Within r²SCAN, CrAg<sub>2</sub>F<sub>8</sub> (P-1) is found to have an average volume of silver atoms by Bader partitioning of 15.2 Å³, an average volume of chromium atoms by Bader partitioning of 6.2 Å³ and an average volume of fluorine atoms by Bader partitioning of 12.9 Å³. A neutral Mg-on-La antisite in MgLaPd (P-62m) (27-atom cell) was studied in AM05, where its electronic density of states near the Fermi level (within about 0.4 eV) equals 0.726 states/eV per atom. NaKTeBr<sub>6</sub> (P312) was studied in r²SCAN+rVV10 shifted to the HSE06 gap, where its static index of refraction (electronic only) equals 2.09, its high-frequency dielectric constant equals 4.37, its n(589 nm) equals 2.27, its long-wavelength birefringence equals 0.004, its double refraction for 589 nm light equals 0.013 and its ν<sub>d</sub> equals 7.1. stannite-type HgCu<sub>2</sub>GeS<sub>4</sub> was studied in r²SCAN, where its gravimetric heat capacity (T = 300 K) equals 0.350 kJ/(kg K). Cu<sub>3</sub>W (Immm) was studied in HSE, where its calculated energy gap equals 0.00 eV. Within GGA-PBEsol, MnBaO<sub>2</sub> (Cmcm) is found to have a lowest optical phonon frequency at Γ (imaginary shown as negative) of 67.92 cm⁻¹. InZnY (Imm2) was studied in r²SCAN, where its real part of the dielectric function at 633 nm equals 0.36 and its absorptive part ε<sub>2</sub> of the complex permittivity for 633 nm light equals 17. Within HSE, V<sub>5</sub>Li<sub>6</sub>O<sub>12</sub> (P1) is found to have a maximum magnitude of the atomic-sphere moment μ(V) of 1.46 Bohr magnetons. LiInRuH6 (P312) was studied in GGA-PBEsol, where its volume equals 9.7 A^3/atom. RbSeH (P2<sub>1</sub>/m) was studied in r²SCAN+rVV10, where its electron effective mass m<sub>n</sub>* (density of states) equals 0.36 mₑ, its CB effective density of states at 300 K equals 5.4e+18 cm^-3, its gap to the next-higher conduction band equals 0.44 eV, its hole mass equals 1.7 mₑ, its m*<sub>DOS</sub>,h equals 2.1 mₑ and its valence-band effective DOS at 300 K equals 7.7e+19 cm^-3. Fr<sub>2</sub>SeBr<sub>6</sub> (Fm-3m) was studied in r²SCAN+rVV10, where its average electron effective mass equals 0.45 mₑ. AlGa<sub>3</sub>O<sub>6</sub> (R-3) was studied in r²SCAN, where its hole Fröhlich mass equals 2.6 mₑ and its m<sub>e</sub>* (Fröhlich model) equals 0.30 mₑ.